Calculated properties

At the r²SCAN+U level, monoclinic Cu5Al3F24 [No. 10] (remark: the magnetic order is undecided) shows a maximum magnetic moment on an individual atom of 1.24 μ_B, a μ_0M of 0.05 T and an energy gain of the FM state over the most stable alternative spin configuration of -49 meV per magnetic atom.

According to r²SCAN+rVV10, Ce3Pd3Bi4 [I-43d] (remark: the magnetic order is undecided) has a maximum magnetic moment on an individual atom of 0.88 μ_B, a μ_0M of 0.04 T and a magnitude of the spin polarization at the Fermi level of 13 %.

At the r²SCANh level, rhombohedral YCoHfN3 [No. 160] shows a maximum magnetic moment on an individual atom of 2.31 μ_B, a μ_0M of 0.00 T and an energy gain of the FM state over the most stable alternative spin configuration of -62 meV per magnetic atom.

According to DFT (r2SCAN), La5Al9 [R-3m] (remark: the magnetic order is undecided) has a maximum magnetic moment on an individual atom of 0.16 μ_B, a μ_0M of 0.02 T and a magnitude of the spin polarization at the Fermi level of 14 %.